Computed values

Sn3Ni2Sc in No. 139, 119Sn Mössbauer spectrum; r²SCAN; mean isomer shift against CaSnO3 or SnO2: 1.82 mm/s
Sn6AuAg3 in No. 14, 119Sn Mössbauer spectrum; r²SCAN; mean isomer shift against CaSnO3 or SnO2: 2.53 mm/s
Sr2Pd4AuSn3 in P-4m2, 119Sn Mössbauer spectrum; r²SCAN; mean isomer shift against CaSnO3 or SnO2: 1.87 mm/s
Sn3BiTe6 in No. 11, 119Sn Mössbauer spectrum; r²SCAN+rVV10; mean isomer shift against CaSnO3 or SnO2: 2.68 mm/s
Y2Ni3AgSn4 in P-4m2, 119Sn Mössbauer spectrum; r²SCAN; mean isomer shift against CaSnO3 or SnO2: 1.64 mm/s
Sn4AuNi3Y2 in No. 115, 119Sn Mössbauer spectrum; r²SCAN; mean isomer shift against CaSnO3 or SnO2: 1.62 mm/s
Sn3PtCa2 in No. 69, 119Sn Mössbauer spectrum; r²SCAN; mean isomer shift against CaSnO3 or SnO2: 1.89 mm/s